Simulation summary

compound, symmetry, method, result
Zr2PbGeS6Se2, Cm, PET-MAD-S 1.6+D3(BJ) (machine-learned potential), unit cell volume 574.5 Å³; number of atoms in the cell 24
ScNbZn4 intermetallic, F-43m, r²SCAN, unit-cell volume 376.0 Å³; number of atoms in the cell 24